Crystal & Symmetry & Theory & Result \\
\hline
FrSbBrF3 & P-1 & r2SCAN shifted to the HSE06 gap & n (λ = 589 nm, E at 47° to a) 1.68; real part of the refractive index at 589 nm with the electric field 46° off the b axis 1.84; refractive index n for 589 nm light polarised at 32° to the c axis 1.85 \\
Mn2InCr3Se8 & R-3m, no. 166 & r2SCAN shifted to the HSE06 gap & refractive index for 589 nm light polarised normal to the c axis 3.77; refractive index at 589 nm for light polarized along c 3.76 \\
Fr2Se2O5 & Cm & r2SCAN+rVV10 shifted to the HSE06 gap & refractive index at 589 nm nearly normal to the ab plane 1.73; n (λ = 589 nm, E at 5° to a) 1.83; refractive index at 589 nm for light polarized along b 1.87 \\
C5H6ClN3O & Pnma, no. 62 & r2SCAN+rVV10 shifted to the HSE06 gap & refractive index n along [100] at λ = 589 nm 1.77; refractive index at 589 nm for light polarized along b 1.50; refractive index at 589 nm for light polarized along c 1.84 \\
RbKCaH4 & I4mm, no. 107 & r2SCAN shifted to the HSE06 gap & refractive index for 589 nm light polarised normal to the c axis 1.68; refractive index at 589 nm for light polarized along c 1.67 \\
Rb2US2Br2 & I4/mmm, no. 139 & r2SCAN+rVV10 shifted to the HSE06 gap & refractive index for 589 nm light polarised normal to the c axis 2.14; refractive index at 589 nm for light polarized along c 1.85 \\
CH3NH3C4H5O6 & P1, no. 1 & r2SCAN+rVV10 shifted to the HSE06 gap & real part of the refractive index at 589 nm with the electric field 27° off the b axis 1.51; refractive index n for 589 nm light polarised at 5° to the c axis 1.58; n (λ = 589 nm, E at 18° to a) 1.62 \\
Sr11Cd6Sb12 & C2/m, no. 12 & r2SCAN+rVV10 shifted to the HSE06 gap & refractive index n for 589 nm light polarised at 6° to the c axis 4.07; refractive index at 589 nm nearly normal to the bc plane 4.16; refractive index at 589 nm for light polarized along b 4.28 \\
Zn2MnN3 & Cmc21, no. 36 & r2SCAN shifted to the HSE06 gap & refractive index n along [100] at λ = 589 nm 3.65; refractive index at 589 nm for light polarized along b 3.39; refractive index at 589 nm for light polarized along c 3.46 \\
C6H4Cl2N2O & C2/c, no. 15 & r2SCAN+rVV10 shifted to the HSE06 gap & refractive index at 589 nm for light polarized along b 1.63; refractive index n for 589 nm light polarised at 44° to the c axis 1.88; n (λ = 589 nm, E at 16° to a) 2.20 \\
KTaI3Cl3 & R3m, no. 160 & r2SCAN shifted to the HSE06 gap + spin-orbit coupling & refractive index for 589 nm light polarised normal to the c axis 2.63; refractive index at 589 nm for light polarized along c 2.38 \\
LaAcCuO4 & I4mm, no. 107 & r2SCAN shifted to the HSE06 gap & refractive index for 589 nm light polarised normal to the c axis 2.37; refractive index at 589 nm for light polarized along c 2.06 \\
CuPt-ordered Ga2AsP & - & r2SCAN shifted to the HSE06 gap & refractive index for 589 nm light polarised normal to the c axis 3.55; refractive index at 589 nm for light polarized along c 3.53 \\
Y2CSe & R3m, no. 160 & r2SCAN shifted to the HSE06 gap & refractive index for 589 nm light polarised normal to the c axis 3.13; refractive index at 589 nm for light polarized along c 3.66 \\
OsCl3F & Pmma, no. 51 & r2SCAN+rVV10 shifted to the HSE06 gap & refractive index n along [100] at λ = 589 nm 2.20; refractive index at 589 nm for light polarized along b 2.48; refractive index at 589 nm for light polarized along c 2.43 \\
MgNi2O4 & I41/a, no. 88 & r2SCAN+U shifted to the HSE06 gap & refractive index for 589 nm light polarised normal to the c axis 2.76; refractive index at 589 nm for light polarized along c 2.74 \\
C11H10AgN3O3 & P2/c, no. 13 & r2SCAN+rVV10 shifted to the HSE06 gap & refractive index at 589 nm for light polarized along b 1.78; n (λ = 589 nm, E at 12° to a) 1.85; refractive index n for 589 nm light polarised at 16° to the c axis 1.92 \\
SrErIO6 & P-31c & r2SCAN shifted to the HSE06 gap & refractive index for 589 nm light polarised normal to the c axis 1.82; refractive index at 589 nm for light polarized along c 1.75 \\
Ba2Sr3Sb4 & P21/c, no. 14 & r2SCAN+rVV10 shifted to the HSE06 gap & n (λ = 589 nm, E at 52° to a) 3.74; refractive index at 589 nm for light polarized along b 3.99; refractive index n for 589 nm light polarised at 29° to the c axis 4.08 \\
K5LaO4 & Immm, no. 71 & r2SCAN shifted to the HSE06 gap & refractive index n along [100] at λ = 589 nm 1.84; refractive index at 589 nm for light polarized along b 1.80; refractive index at 589 nm for light polarized along c 1.84 \\
Sr2SiSe4 & Pnma & r2SCAN+rVV10 shifted to the HSE06 gap & refractive index n along [100] at λ = 589 nm 2.22; refractive index at 589 nm for light polarized along b 2.22; refractive index at 589 nm for light polarized along c 2.25 \\
SrRuF6 & P-1, no. 2 & r2SCAN shifted to the HSE06 gap & real part of the refractive index at 589 nm with the electric field 38° off the b axis 1.66; refractive index n for 589 nm light polarised at 20° to the c axis 1.70; n (λ = 589 nm, E at 55° to a) 1.73 \\
Cu6GeMoS8 & P63mc & r2SCAN shifted to the HSE06 gap & refractive index for 589 nm light polarised normal to the c axis 3.39; refractive index at 589 nm for light polarized along c 3.35 \\
CmB3O6 & C2/c, no. 15 & r2SCAN shifted to the HSE06 gap & refractive index n for 589 nm light polarised at 13° to the c axis 1.70; n (λ = 589 nm, E at 49° to a) 1.76; refractive index at 589 nm for light polarized along b 1.77 \\
Ce3AgSiS7 & P63 & r2SCAN shifted to the HSE06 gap & refractive index for 589 nm light polarised normal to the c axis 2.48; refractive index at 589 nm for light polarized along c 2.45 \\
Na3AlTe3 & P21/c, no. 14 & r2SCAN+rVV10 shifted to the HSE06 gap & refractive index at 589 nm for light polarized along b 2.40; n (λ = 589 nm, E at 51° to a) 2.43; refractive index n for 589 nm light polarised at 22° to the c axis 2.45 \\
BiZnCoO5 & P21/c, no. 14 & r2SCAN+U shifted to the HSE06 gap & refractive index at 589 nm nearly normal to the bc plane 2.37; refractive index n for 589 nm light polarised at 4° to the c axis 2.62; refractive index at 589 nm for light polarized along b 2.71 \\
LiInThCl6 & P-31c & r2SCAN+rVV10 shifted to the HSE06 gap & refractive index for 589 nm light polarised normal to the c axis 1.84; refractive index at 589 nm for light polarized along c 1.85 \\
C16H19ClFN & P-1 & r2SCAN+rVV10 shifted to the HSE06 gap & real part of the refractive index at 589 nm with the electric field 41° off the b axis 1.60; refractive index n for 589 nm light polarised at 11° to the c axis 1.80; n (λ = 589 nm, E at 22° to a) 1.82 \\
KSnVO5 & C2/c, no. 15 & r2SCAN shifted to the HSE06 gap & n (λ = 589 nm, E at 23° to a) 1.94; refractive index n for 589 nm light polarised at 47° to the c axis 1.98; refractive index at 589 nm for light polarized along b 2.03 \\
C38H30CuN4O4 & P-1, no. 2 & r2SCAN+rVV10 shifted to the HSE06 gap & real part of the refractive index at 589 nm with the electric field 56° off the b axis 1.70; n (λ = 589 nm, E at 14° to a) 2.02; real part of the refractive index at 589 nm with the electric field 37° off the b axis 2.27 \\
La6AmO12 & R-3, no. 148 & r2SCAN shifted to the HSE06 gap & refractive index for 589 nm light polarised normal to the c axis 2.31; refractive index at 589 nm for light polarized along c 2.18 \\